First-principles data

formula & space group & method & result \\
\hline
NbPdTe2 & P21/c & r2SCAN+rVV10 & states at Fermi level with spin-orbit coupling 0.35 per eV per atom \\
LaIr$_{4}$B$_{4}$ & P4$_{2}$/n & DFT (r2SCAN) & states at Fermi level with spin-orbit coupling 0.25 per eV per atom; cohesive energy with spin-orbit coupling 6.64 eV/atom \\
Cu$_{5}$SnAs & P4/mmm & DFT (r2SCAN) & states at Fermi level with spin-orbit coupling 0.26 per eV per atom \\
HfTaC$_{2}$ & R$\bar{3}$m & DFT (r2SCAN) & states at Fermi level with spin-orbit coupling 0.27 per eV per atom; cohesive energy with spin-orbit coupling 8.12 eV/atom \\
hexagonal Laves phase ScOs$_{2}$ & - & DFT (r2SCAN) & states at Fermi level with spin-orbit coupling 0.91 per eV per atom; cohesive energy with spin-orbit coupling 6.98 eV/atom \\
TaPd$_{4}$Cu & C2/m & DFT (r2SCAN) & states at Fermi level with spin-orbit coupling 0.42 per eV per atom \\
CoIr3 & P-6m2 & DFT (r2SCAN) & states at Fermi level with spin-orbit coupling 0.92 per eV per atom; cohesive energy with spin-orbit coupling 5.91 eV/atom \\
Y$_{2}$IrSi & Amm2 & DFT (r2SCAN) & states at Fermi level with spin-orbit coupling 0.58 per eV per atom; cohesive energy with spin-orbit coupling 5.73 eV/atom \\
Mg$_{3}$HfCo$_{8}$ & R3m & DFT (r2SCAN) & states at Fermi level with spin-orbit coupling 0.82 per eV per atom; cohesive energy with spin-orbit coupling 4.09 eV/atom \\
In$_{2}$CrTe$_{4}$ & P$\bar{3}$m1 & r2SCAN+rVV10 & states at Fermi level with spin-orbit coupling 0.32 per eV per atom \\
AuH3SI3 & Pc & r2SCAN+rVV10 & states at Fermi level with spin-orbit coupling 0.07 per eV per atom \\
NbIr$_{2}$Pt & P4/mmm & DFT (r2SCAN) & states at Fermi level with spin-orbit coupling 0.60 per eV per atom; cohesive energy with spin-orbit coupling 6.69 eV/atom \\
La$_{11}$Au$_{4}$In$_{9}$ & Cmmm & DFT (r2SCAN) & states at Fermi level with spin-orbit coupling 0.66 per eV per atom \\
Tl2U3Te6 & C2/m & r2SCAN+rVV10 & states at Fermi level with spin-orbit coupling 0.40 per eV per atom \\
Rh2AuBe3 & P4/mmm & DFT (r2SCAN) & states at Fermi level with spin-orbit coupling 0.19 per eV per atom \\
PdSbO$_{4}$ & Pnc2 & DFT (r2SCAN) & states at Fermi level with spin-orbit coupling 0.24 per eV per atom \\
IrPd3Ga4 & R3 & DFT (r2SCAN) & states at Fermi level with spin-orbit coupling 0.39 per eV per atom \\
La$_{7}$RuPt$_{4}$ & Cm & DFT (r2SCAN) & states at Fermi level with spin-orbit coupling 0.69 per eV per atom; cohesive energy with spin-orbit coupling 5.37 eV/atom \\
Bi$_{2}$InS$_{4}$ & Pbam & DFT (r2SCAN) & states at Fermi level with spin-orbit coupling 0.51 per eV per atom \\
Zr$_{3}$Ir$_{2}$CuZnGa$_{2}$ & Amm2 & DFT (r2SCAN) & states at Fermi level with spin-orbit coupling 0.45 per eV per atom \\
Sc₆AlBi₂ & P-62m & DFT (r2SCAN) & states at Fermi level with spin-orbit coupling 0.69 per eV per atom \\
Ni2InSn & Pmmn & DFT (r2SCAN) & states at Fermi level with spin-orbit coupling 0.48 per eV per atom \\